Simulation summary

Formula & Space group & System & Theory & Remark & Result \\
\hline
V5Os3B12 & P-6m2 & - & r²SCAN & - & mass per unit volume 9.04 g/cm3; formation energy with respect to competing phases 52 meV atom⁻¹; E_coh per atom 6.69 eV per atom; density of states at the Fermi energy 0.30 per eV per atom \\
tetragonal Ti-Ir-Zn-Ga compound TiIr4Zn2Ga & #123 & - & r²SCAN & - & plasma energy 4.86 eV; vF,rms 8.44 ×10⁵ m/s; bulk resistivity × electron mean free path 18.0 ×10⁻¹⁶ Ω m²; minimum plasma frequency 4.77 eV; maximum plasma frequency 5.03 eV; resistivity–mean free path product along the best axis 16.0 ×10⁻¹⁶ Ω m² \\
C2/c Cu6Sn5(100) on F-43m ZnSe(110) & - & - & r2SCAN+rVV10 with HSE06 band edges & this method failed a lab check: a barrier's change between two metals on one substrate & electron Schottky barrier 0.81 eV; hole Schottky barrier 1.53 eV \\
tetragonal scandium zirconium titanium phosphide ScZrTi2P2 & #107 & - & GGA-PBEsol & - & min. optical phonon freq. at Γ (imag. as negative) 167.9 cm^-1 \\
monoclinic CrPSeS3 & #12 & - & r2SCAN+rVV10 shifted to the HSE06 gap & - & refractive index in the long-wavelength limit 2.68; ion-clamped dielectric constant 7.19; refractive index at 589 nm 2.98; Δn (long-wavelength limit) 0.378; birefringence Δn at 589 nm 0.549; absorption threshold for vertical transitions at α = 1 μm⁻¹ 2.62 eV \\
monoclinic scandium indium bismuth oxide Sc4InBiO & #11 & neutral O monovacancy (VO), 28-atom simulation cell, with respect to the elemental phases & GGA-PBEsol & doubtful: it relaxed to a cell whose proportions differ from the given one's by over 8% & defect formation energy 6.1 eV \\
rhombohedral ZnAlAsSe & #160 & substitutional Ni impurity at the Zn site (NiZn) & r2SCAN with HSE06 band edges & - & spectral width of the emission at T = 300 K (h⁺ capture, initial q = -1) 0.24 eV \\
tetragonal Ni-Pt-Cu compound Ni5Pt4Cu4 & #87 & - & r²SCAN & - & calculated VBM–CBM gap 0.0 eV \\